First-principles data

hexagonal Ti$_{4}$AuSbN$_{2}$ [P$\bar{6}$m2, no. 187] was studied in r²SCAN, where its convex hull distance ΔE$_{hull}$ equals 121 meV atom⁻¹, its energy of cohesion equals 5.43 eV atom⁻¹, its DOS at E$_{F}$ equals 0.96 per eV per atom, its band value of the electronic specific heat coefficient equals 18.16 mJ/(mol K²), its ρ$_{calc}$ equals 8.03 g/cm³ and its formation energy per atom including spin-orbit coupling equals -1.149 eV atom⁻¹.
V4InC2As [P-6m2] was studied in r²SCAN, where its convex hull distance ΔE$_{hull}$ equals 27 meV atom⁻¹, its energy of cohesion equals 5.43 eV atom⁻¹, its DOS at E$_{F}$ equals 0.52 per eV per atom, its band value of the electronic specific heat coefficient equals 9.84 mJ/(mol K²) and its ρ$_{calc}$ equals 6.90 g/cm³.
Within r²SCAN, tetragonal Rh$_{3}$Ga$_{2}$Al [P4/mmm, no. 123] is found to have a convex hull distance ΔE$_{hull}$ of 1 meV atom⁻¹, an energy of cohesion of 5.14 eV atom⁻¹, a DOS at E$_{F}$ of 0.28 per eV per atom, a band value of the electronic specific heat coefficient of 3.90 mJ/(mol K²) and a ρ$_{calc}$ of 9.81 g/cm³.
Within r²SCAN, Ir2PtB2 [I4/mmm] is found to have a convex hull distance ΔE$_{hull}$ of 64 meV atom⁻¹, an energy of cohesion of 6.67 eV atom⁻¹, a DOS at E$_{F}$ of 0.39 per eV per atom, a band value of the electronic specific heat coefficient of 4.55 mJ/(mol K²), a ρ$_{calc}$ of 17.16 g/cm³ and a formation energy per atom including spin-orbit coupling of -0.200 eV atom⁻¹.